First-principles data

crystal & space group & system & theory & cutoff frequency for 50% of the phonon heat transport [cm-1] & cutoff frequency for 90% of the phonon heat transport [cm-1] \\
\hline
AgZnAlF$_{6}$ & P$\bar{3}$1c, #163 & at 300 kelvin & r²SCAN & 49 & 214 \\
MnPF & P$\bar{1}$, #2 & at 300 kelvin & r²SCAN & 51 & 125 \\
hexagonal YPO4 & P6222 & at 600 K & r²SCAN & 70 & 407 \\
SrNi2V2O8 & I41cd & at 300 K & r2SCAN+U & 51 & 199 \\
Y$_{2}$IrO$_{6}$ & P2$_{1}$/c, #14 & at 600 kelvin & r²SCAN & 51 & 177 \\
La2Te4SeS & Amm2 & at 600 K & r2SCAN+rVV10 & 65 & 117 \\
BiSnSbO$_{6}$ & P$\bar{3}$1c, #163 & at 600 kelvin & r²SCAN & 62 & 340 \\
Ca$_{2}$ZnP$_{2}$ & Cmc2$_{1}$, #36 & at 600 kelvin & r²SCAN & 55 & 184 \\
Hf$_{2}$FeNiBi$_{2}$ & I$\bar{4}$2d, #122 & at 300 kelvin & r²SCAN & 68 & 122 \\
shandite Co$_{3}$InSnS$_{2}$ & - & at 300 kelvin & r²SCAN & 97 & 231 \\
CuInHfS$_{4}$ & Imma, #74 & at 300 kelvin & r²SCAN & 31 & 90 \\
TmPO4 & I41/amd & at 300 K & r²SCAN & 72 & 160 \\
B$_{2}$AsP & I$\bar{4}$2d, #122 & at 300 kelvin & r²SCAN & 132 & 199 \\
perovskite dysprosium orthogallate & - & at 600 kelvin & r²SCAN & 66 & 259 \\
Ca$_{2}$ZrSnO$_{6}$ & R3, #146 & at 300 kelvin & r²SCAN & 75 & 212 \\
thorium oxide telluride (ThOTe) & P4/nmm, #129 & at 300 kelvin & r2SCAN+rVV10 & 65 & 158 \\
Ag$_{2}$MgSiSe$_{4}$ & I$\bar{4}$2m, #121 & at 300 kelvin & r2SCAN+rVV10 & 45 & 145 \\
O1-NiO2 & P-3m1 & at 300 K & r2SCAN+U+rVV10 & 170 & 320 \\
Ni$_{3}$Mo$_{2}$O$_{8}$(TeO$_{3}$) & C2/m, #12 & at 600 kelvin & r2SCAN+U & 57 & 133 \\
BaLa2S4 & I-42d & at 600 K & r2SCAN+rVV10 & 40 & 109 \\
Na2Pd3O4 & Immm & at 300 K & r²SCAN & 91 & 174 \\
CaLa2HfO6 & P21/c & at 300 K & r²SCAN & 46 & 167 \\
Sb3O4F & P21/c & at 600 K & r²SCAN & 30 & 227 \\
ordered Hf$_{0.5}$Ti$_{0.5}$O$_{2}$ & P1, #1 & at 300 kelvin & r²SCAN & 52 & 200 \\